First-principles data

Task: estimate the hybrid DFT (HSE06) result for AuAgNa8Br6 (space group Immm, orthorhombic).
Answer: conventional cell volume 885.1 Å³ and number of atoms in the cell 32